{"compound": "U₂MnBa₃S₉", "space_group": "P3̄m1", "method": "r²SCAN+rVV10", "basal-plane hole effective mass [m_e]": 12}
{"compound": "KTl2ScCl6", "space_group": "R-3", "method": "r²SCAN+rVV10", "basal-plane hole effective mass [m_e]": 3.7, "hole mass parallel to the c-axis [m_e]": 3.5}
{"compound": "PuHF₄", "space_group": "Cmcm", "method": "r2SCAN", "effective mass of holes in the a direction [m_e]": 32, "hole mass parallel to the c-axis [m_e]": 47}
{"compound": "BaPtCm₂O₅", "space_group": "P4/mbm", "method": "r2SCAN", "basal-plane hole effective mass [m_e]": 5.1, "hole mass parallel to the c-axis [m_e]": 6.3}
{"compound": "C₂₆H₂₀N₂S₆", "space_group": "P1̄", "method": "r²SCAN+rVV10", "effective mass of holes in the a direction [m_e]": 1.3, "hole mass m_h at 2° off the b-axis [m_e]": 14}
{"compound": "stannite copper zinc tin sulfide", "method": "r2SCAN", "basal-plane hole effective mass [m_e]": 0.70, "hole mass parallel to the c-axis [m_e]": 0.95}
{"compound": "C6H11N2O4P", "space_group": "C2221", "method": "r²SCAN+rVV10", "effective mass of holes in the a direction [m_e]": 10, "hole effective mass along [010] [m_e]": 14, "hole mass parallel to the c-axis [m_e]": 20}
{"compound": "Yb₂SrSbBr₃", "space_group": "P4/mmm", "method": "r²SCAN+rVV10", "basal-plane hole effective mass [m_e]": 3.8, "hole mass parallel to the c-axis [m_e]": 16}
{"compound": "Nb₇LaO₁₂", "space_group": "P2₁/c", "method": "r2SCAN", "m_h* (10° from c) [m_e]": 1.6, "hole effective mass along [010] [m_e]": 2.8, "hole mass 10° off the bc-plane normal [m_e]": 5.9}
{"compound": "colinowensite (Chinese purple)", "method": "r2SCAN", "basal-plane hole effective mass [m_e]": 30}
{"compound": "Ta₂Lu₂O₇Cl₂", "space_group": "C2/m", "method": "r2SCAN", "m_h* (6° from c) [m_e]": 2.1, "hole effective mass along [010] [m_e]": 2.5, "hole mass 6° off the bc-plane normal [m_e]": 17}
{"compound": "BaTe₂F₁₀", "space_group": "C2/c", "method": "r²SCAN+rVV10", "hole effective mass at 27° from the c* axis [m_e]": 1.5, "hole effective mass along [010] [m_e]": 6.0, "hole eff. mass (3° from [101̄]) [m_e]": 19}